Calculated properties

Within LDA, CuAl2-type Fe2B is found to have a magnetic moment of 3.16 μB per formula unit. Within r²SCAN+rVV10, Y2WO6 in C2/c is found to have a magnetic moment of 0.00 μB per formula unit. Within r²SCAN+rVV10, Eu3Br5Cl in Imm2 is found to have a magnetic moment of 21.00 μB per formula unit. NiCo in P-6m2 was studied in r²SCAN, where its magnetic moment equals 2.55 μB per formula unit. Within PBE, CrCoAs in P-62m is found to have a magnetic moment of 1.04 μB per formula unit. Pb2Sc2Ca2O in I4/mmm was studied in LDA, where its magnetic moment equals 0.00 μB per formula unit. NiK3OTe in P2_1 was studied in r²SCAN, where its magnetic moment equals 0.00 μB per formula unit. YBaGe in Pnma was studied in r²SCAN, where its magnetic moment equals 0.94 μB per formula unit.